Calculated properties

Sn4NiPd [P4/mmm], under an applied pressure of 6 GPa | PET-OMat-S (machine-learned potential) (remark: without LO-TO splitting) | highest phonon wavenumber at q = 0 (without LO–TO splitting) 185 cm⁻¹